First-principles data

Q: What does r²SCAN give for TaMg₂O₄ (P3m1)?
A: The enthalpy of formation is -2.9 eV/atom.